* Cs₂ZnGeO₄ in I4̄, No. 82: r2SCAN+U cell volume 287.5 Å³, number of atoms in the cell 16
* IrRuRh4Ni2Al8 in Imm2: GGA-PBEsol cell volume 414.9 Å³, number of formula units Z 2
* PbF₃ in Fm3̄m, No. 225: PET-MAD-S 1.6 (machine-learned potential) cell volume 738.2 Å³, number of formula units Z 8
* Si₃CO₈ in C2, No. 5: r²SCAN cell volume 276.5 Å³, number of atoms in the cell 24, volume per atom 11.52 Å³
* PrH2 in Fm-3m: vdW-DF-cx cell volume 167.4 Å³, number of formula units Z 4
* LiSiP in Cmcm: LAK cell volume (12 atoms) 217.2 Å³
* La₂Pd₃Ga₉ in C2/c, No. 15: r²SCAN cell volume 1015 Å³, number of atoms in the cell 56, volume per atom 18.13 Å³
* perovskite LaRhO₃: DFT-LDA cell volume (Z = 4) 239.2 Å³, volume per atom 11.96 Å³